## monoclinic NaAgZn₂F₆ in C2/c
r²SCAN shifted to the HSE06 gap results
refractive index nb at 589 nm: 1.51
index of refraction at 589 nm for light polarized 33° from the c-axis: 1.52
refractive index at 589 nm in a direction 38° from the a axis: 1.53

## monoclinic GaAlInB₂N₅ in Cm, under biaxial strain of -1.6% in the (001) plane
DFT-PBEsol results
softest optical mode frequency at q = 0 (negative if unstable): 111.1 1/cm
relative permittivity εr (electronic contribution, averaged over directions): 5.939
isotropically averaged refractive index n(λ → ∞): 2.437